{"formula": "Al4Co6NbTa", "sg": "I4/mmm", "case": "under biaxial strain of -1.5% in the (001) plane", "xc": "MACE-MPA-0 (machine-learned potential)", "remark": "without LO-TO splitting", "maximum zone-center phonon frequency (no LO-TO splitting) [cm⁻¹]": 383}
{"formula": "PbCa2NaCl8", "sg": "P2/m", "xc": "r2SCAN+rVV10", "electron effective mass mn* (density of states) [mₑ]": 7.2, "300 K effective density of conduction-band states NC [cm⁻³]": 4.8e+20, "splitting between the lowest CB and the next like-spin CB [eV]": 4.54, "hole effective mass mh* [mₑ]": 5.9, "DOS effective mass m*_DOS (holes) [mₑ]": 6.7, "300 K effective density of valence-band states NV [cm⁻³]": 4.3e+20}
{"formula": "Co12DyB6", "sg": "R-3m", "xc": "r2SCAN meta-GGA", "formation energy per atom [eV atom⁻¹]": -0.25}
{"formula": "TaZrCo4Si4", "sg": "Cmmm", "xc": "DFT (PBEsol)", "density of states within about 0.2 eV of the Fermi energy [states/eV per atom]": 0.463}
{"formula": "Ca4Ti4O11", "sg": "P1", "case": "(112) surface", "xc": "r2SCAN meta-GGA", "surface energy [J m⁻²]": 1.15}
{"formula": "FeMnGe2", "sg": "Pmn21", "xc": "r2SCAN meta-GGA", "density [g/cc]": 7.35, "E_coh per atom [eV atom⁻¹]": 3.92, "total DOS at the Fermi energy [per eV per atom]": 0.435}
{"formula": "LaCaBa2Se4", "sg": "P2/m", "xc": "r2SCAN+rVV10", "average QTAIM charge of Ba [e]": 1.33, "average QTAIM charge of Ca [e]": 1.49, "average QTAIM charge of La [e]": 1.73, "average QTAIM charge of Se [e]": -1.47}
{"formula": "Sr3Ba3S2Se4", "sg": "C2", "xc": "r2SCAN+D3(BJ)+SOC", "atomic volume [Å³/atom]": 32.1}
{"formula": "TlIn5S8", "sg": "Cm", "xc": "r2SCAN meta-GGA", "electron effective mass me* along the b direction [mₑ]": 0.37, "conduction-band effective mass at 2° from the c axis [mₑ]": 0.59, "electron effective mass at 2° from the normal to the bc plane [mₑ]": 1.5}
{"formula": "Sr2PtZn", "sg": "P4/mmm", "xc": "PET-OMAD-S (machine-learned potential)", "frequency of the lowest Γ-point optical mode (negative values denote imaginary frequencies) [cm⁻¹]": 66.57}
{"formula": "amorphous La2O3", "case": "interstitial Co, mean over sites", "xc": "HSE06 hybrid DFT", "remark": "this method failed its lab check; a learned potential made the glass", "effective electron–electron correlation energy U (charge state +3) [eV]": 1.06, "effective electron–electron correlation energy U (charge state +2) [eV]": 1.77, "effective electron–electron correlation energy U (charge state +1) [eV]": 0.77}
{"formula": "Ti3Co9Si16B2O50", "sg": "P-1", "xc": "r2SCAN+U+rVV10", "density [g/cc]": 3.53, "E_compound − E_competing phases [meV/atom]": 103}